Calculations on Ir<sub>3</sub>Ni<sub>4</sub> (space group I4/mmm) with r2SCAN meta-GGA yield a bulk modulus of 258 GPa.
Calculations on PbCo<sub>4</sub>Th (space group I-4m2) with r2SCAN meta-GGA yield a bulk modulus of 113 GPa.